First-principles data

Fe4Pt4Ni (space group I4/mmm, tetragonal), at 4 GPa by PBEsol => average volume per atom 12.9 Å^3/atom